Boltzmann equation in r²SCAN+rVV10 predicts that K4BeSb2 (space group R-3m) has an average κ_lat (r2SCAN+vdW, 300 K) of 1.11 W m⁻¹ K⁻¹.